Calculated properties

With vdW-DF3-opt2, we obtain for MAX-phase Cr2AlC a cell volume V of 87.68 Å³, a number of formula units Z of 2 and a volume per atom of 10.96 Å³.
With PET-OMAD-S (machine-learned potential), we obtain for Au3In4Sb2 [Immm] a unit-cell volume of 435.0 Å³ and a number of formula units Z of 2.
Calculations on ScAgGe [P-62m] with r²SCAN yield a cell volume V of 165.4 Å³ and a number of atoms in the cell of 9.
With r²SCAN, we obtain for LaPtAl4 [Cmcm] a unit cell volume of 469.4 Å³, a number of formula units Z of 4 and a volume per atom of 19.56 Å³.
With GGA-PBEsol, we obtain for AgAlTe2 [Pmn2_1] a unit cell volume of 241.1 Å³, a number of atoms in the cell of 8 and a volume per atom of 30.14 Å³.
With r²SCAN, we obtain for SrNb2V2O11 [R-3m] a unit cell volume (hexagonal axes) of 719.5 Å³ and a number of atoms in the cell of 48.
Calculations on VCrRh6 [Fm-3m] with r²SCAN yield a volume of the unit cell (32 atoms) of 431.7 Å³.
Calculations on Ca2La3Ir2 [C2/m] with r²SCAN yield a unit cell volume of 426.6 Å³, a number of atoms in the cell of 14 and a volume per atom of 30.47 Å³.
Calculations on CuPt-ordered InGaAs2 [R3m] with GGA-PBEsol yield a cell volume V (hexagonal axes) of 306.3 Å³ and a number of atoms in the cell of 12.
With r²SCAN+rVV10, we obtain for Zr2Ga3Te [Cmcm] a unit cell volume of 477.6 Å³ and a number of atoms in the cell of 24.
Calculations on RuReO4 [Pc] with r²SCAN yield a unit cell volume (Z = 2) of 127.9 Å³.
Calculations on MgBe2N2 [P-3m1] with GGA-PBEsol yield a cell volume V of 37.87 Å³ and a number of atoms in the cell of 5.